Simulation summary

PdNi3TiZr2As4 (Pm) / r2SCAN meta-GGA / mean Bader charge on zirconium atoms: 1.66 e / mean Bader charge on titanium atoms: 1.42 e / mean Bader charge on nickel atoms: -0.19 e / mean Bader charge on palladium atoms: -0.43 e / mean Bader charge on arsenic atoms: -0.93 e
Ga2Cu6TiTa3 (Cm) / PET-OMat-S (machine-learned potential) / G_Hill: 54.33 GPa / Young's modulus E in the Hill approximation: 144.0 GPa / frequency of the highest optical mode at Γ in the computed cell: 255.2 cm⁻¹ / energy of mixing ΔE_mix (reference states: Ti2Cu3Ga and Ta2Cu3Ga, both in space group Cmmm): 6.099 meV per atom / isotropic Poisson ratio (VRH): 0.325 / aggregate compressional wave velocity V_P: 4.460 km/s
AuAgF4 (I4/mcm), interstitial F (F_i) / HSE06 hybrid DFT / (-/0) CTL above the VBM: 1.16 eV / (-/0) CTL below the CBM: 1.50 eV
V2Rh3Pt3 (P-6m2) / r2SCAN meta-GGA / colour parameter L*: 87 / redness (a*): -1 / yellowness (b*): -1 / CIE 1976 a,b chroma: 1